Compound	Space group	Theory	Result
Cs₂NpIr₃O₁₂	R3̄m	r2SCAN	unit cell volume (hexagonal axes) 830.0 Å³; number of atoms in the cell 54
Ca₇Mg₂₄AlO₃₂	Fmmm	r2SCAN0	conventional cell volume (Z = 4) 2619 Å³; volume per atom 10.23 Å³